With DFT-r2SCAN, we obtain for LiBiTe2 [R-3m] a formation energy per atom of -0.6 eV atom⁻¹.